Task: estimate the DFT (r2SCAN) result for GaAu₅Pd₄ (C2/m).
Answer: bulk modulus B_0 160 GPa

Q: What does r2SCAN+rVV10 give for Cu₂Bi₂YO₄S₂ (I4/mmm)?
A: The bulk modulus B_0 is 83 GPa.

Q: What does r2SCAN+rVV10 give for Bi₄As₃Se (Pm)?
A: The bulk modulus B_0 is 47 GPa.

Task: estimate the r2SCAN+U result for Mo₂Si₄O₂₃P₄ (P-1).
Answer: bulk modulus B_0 32 GPa